compound & space group & method & remark & net magnetic moment [μB/formula unit] \\
\hline
PCl13 & I-4, tetragonal & r2SCAN+D4 & - & 0.00 \\
Mn3In3SnSbO12 & R3 & r2SCAN+U & - & 0.00 \\
Mg3Sc4Th & P4/mmm, tetragonal & r²SCAN & - & 0.22 \\
BaGe2O5 & Cmce, orthorhombic & HSE & - & 0.00 \\
CeBaNaSbO6 & F-43m, cubic & r2SCAN+rVV10 & - & 0.00 \\
Ni2MgO4 & Pmma, orthorhombic & r2SCAN+U & - & 0.00 \\
Cu2SiTe2S & Cmc21 & r²SCAN & - & 0.00 \\
Ta2NaKO6 & Fm-3m, cubic & r²SCAN & - & 0.00 \\
FeNaO3 & R-3, rhombohedral & r²SCAN & - & 0.00 \\
VOCl & Pmmn, orthorhombic & LAK & in its own antiferromagnetic order & 0.00 \\
AlGe5 & P63/mmc & r²SCAN & - & 0.00 \\
SnCu4 & R-3m, rhombohedral & vdW-DF-cx & - & 0.00 \\